Mg₅Rb₂P₄ [Cmcm, orthorhombic] | r2SCAN meta-GGA | electron effective mass 0.24 mₑ
SbS₂ [C2/m, monoclinic] | phonons at Γ and the response to a field (r²SCAN+rVV10) | effective polar-mode energy E_po 27 meV
Pb₃Zr₅Se [P6₃/mcm, hexagonal], phosphorus substitutional on selenium (P_Se), 1 of 4 replaced | DFT-LDA | DOS within ~0.4 eV of E_F 0.541 states/eV per atom
K2(NO2)(NO3) [P1] | r2SCAN meta-GGA | energy above the hull (EAH) 17 meV atom⁻¹ | cohesion energy 3.84 eV/atom | calculated density 2.06 g/cm³
Eu2CuAuBi2 [P3m1] | r²SCAN+rVV10 | magnetic moment 2.3 μB/atom
Ba₂SiTe₄ [P2₁/m, monoclinic], electrons | r²SCAN+SOC | Seebeck coefficient at 300 K and a carrier concentration of 1e+18 cm⁻³ -532 uV/K | Seebeck coefficient at 300 K and a carrier concentration of 1e+19 cm⁻³ -335 uV/K | Seebeck coefficient at 300 K and a carrier concentration of 1e+20 cm⁻³ -146 uV/K | Seebeck coefficient at 300 K and a carrier concentration of 1e+21 cm⁻³ -24 uV/K
(0 1 1)-oriented NiInB₂O₆ surface [P1̄, triclinic], O termination above O and NiInB₂O₂, from the bulk band edges | r²SCAN+U | surface ionisation energy 7.6 eV
YbO(OH) [P21/m] | r2SCAN meta-GGA | single-crystal elastic constant C44 50.0 GPa | single-crystal elastic constant C55 64.0 GPa | single-crystal elastic constant C66 90.8 GPa | single-crystal elastic constant C15 5.8 GPa | single-crystal elastic constant C25 9.7 GPa | single-crystal elastic constant C35 -13.3 GPa
MoV₂S₆ [P1̄, triclinic], same cell size and shape as V₂MoSe₆ | HSE06 hybrid DFT | magnetic moment 0.2 μB/atom
Ba2CePtO6 [Fm-3m] | r2SCAN meta-GGA | highest LO frequency of the IR-active modes 683 cm^-1
Ir₂Rh₃Ca₂B₄ [Fmmm, orthorhombic] | r2SCAN meta-GGA | atomic volume 14 Å³ per atom
La₃Si₃Cl₂ [C2/m, monoclinic] | r²SCAN+rVV10 | E_form -1.5 eV/atom
TiAlSi [P-62m] | PET-OMAD-S (machine-learned potential) | bulk modulus K 130 GPa
GaCu₃BaS₄ [P3₂21, trigonal] | r2SCAN meta-GGA | single-crystal elastic constant C11 115 GPa | single-crystal elastic constant C12 43.7 GPa | single-crystal elastic constant C13 52.1 GPa | single-crystal elastic constant C33 116 GPa | single-crystal elastic constant C44 34.6 GPa | single-crystal elastic constant C14 -0.1 GPa
WMo₂Ti₃B₆ [C2, monoclinic] | MS0 | E_form -0.7 eV/atom
Mg₃Cs₄H₁₀ [Cmce, orthorhombic], copper substitutional on magnesium (Cu_Mg), 4a position with (x, y, z) = (0, 0, 0) | DD-RSH-CAM (remark: further charges may be stable) | charge-state transition level (0/-1) referenced to the VBM 3.90 eV | charge-state transition level (0/-1) under the CBM 1.75 eV